Calculated properties

Cr5Co7Ga4 [P-43m] | r2SCAN | unit cell volume (Z = 1): 186.6 Å³
Pb2NbZrO6 [P4/mmm] | MACE-MPA-0 (machine-learned potential) | unit cell volume: 143.8 Å³ | number of formula units Z: 1 | volume per atom: 14.38 Å³
WMo [Fd-3m] | PET-MAD-S 1.6 (machine-learned potential) | unit cell volume: 253.5 Å³ | number of formula units Z: 8
PbSi7C8 [F-43m] | vdW-DF2 | unit cell volume (64 atoms): 757.7 Å³
Hf3SiO [Cmcm] | PET-MAD-S 1.6 (machine-learned potential) | unit cell volume (Z = 4): 315.6 Å³ | volume per atom: 15.78 Å³
Mn2CrF6 [P2_1] | r2SCAN+rVV10 | unit cell volume: 230.0 Å³ | number of formula units Z: 2
SmOsGe3 [I4mm] | r2SCAN | unit cell volume: 198.0 Å³ | number of atoms in the cell: 10
RaGdMn2O5 [P4/mmm] | r2SCAN | unit cell volume: 120.0 Å³ | number of formula units Z: 1
NbW [Pm-3m] | LAK | unit cell volume (Z = 1): 35.06 Å³
Sc2Re [P-3m1] | r2SCAN | unit cell volume: 1452 Å³ | number of formula units Z: 23
NiAs-type BaO [P63/mmc] | HSE06 | unit cell volume: 84.12 Å³ | number of atoms in the cell: 4
HfTaNb7 [Cm] | PBEsol | unit cell volume (Z = 2): 322.4 Å³
ThMnSiO [P4/nmm] | r2SCAN | unit cell volume: 138.1 Å³ | number of atoms in the cell: 8
Pt2Au2IrO5 [P2/m] | r2SCAN | unit cell volume: 505.2 Å³ | number of atoms in the cell: 40
InGaAl4N6 [Cm] | MACE-MPA-0 (machine-learned potential) | unit cell volume (24 atoms): 278.9 Å³
ZnO [P6_3mc] | r2SCAN0 | unit cell volume (20 atoms): 232.8 Å³
Ni2InSbO6 [R3] | r2SCAN+U | unit cell volume (hexagonal axes, 30 atoms): 333.0 Å³
InGa2AlO6 [P-1] | r2SCAN | unit cell volume: 220.0 Å³ | number of atoms in the cell: 20
ordered In0.5Ga0.5S0.75Se0.25 [R3m] | HSE06+D3(BJ) | unit cell volume (hexagonal axes, 24 atoms): 571.3 Å³
Pt4Ag [R-3m] | EAM (force field) | unit cell volume (hexagonal axes, 15 atoms): 228.4 Å³
Ga3AlBAs5 [Cm] | MACE-MPA-0 (machine-learned potential) | unit cell volume (Z = 2): 431.7 Å³
Li2VF6 [P4_2/mnm] | r2SCAN+U | unit cell volume: 185.9 Å³ | number of atoms in the cell: 18
Ba3LaAlGeO8 [Pc] | r2SCAN | unit cell volume: 453.0 Å³ | number of atoms in the cell: 28 | volume per atom: 16.18 Å³
gray selenium (Se) | PBE+D2 | unit cell volume: 79.84 Å³ | number of atoms in the cell: 3